First-principles data

Q: What does HSE06 give for In2Ga2Sb3As [P3m1] (+1.5% biaxial strain in the (0001) plane)?
A: The density of states N(E) averaged over approximately EF ± 0.2 eV is 0.040 states/eV per atom, the strain energy is 4.470 meV per atom and the avg. in-plane stress (+ = tension) is 1.525 GPa.

Q: What does r²SCAN give for the (210) surface of PrSi [Pnma]?
A: The surface energy σ is 0.99 J m-2.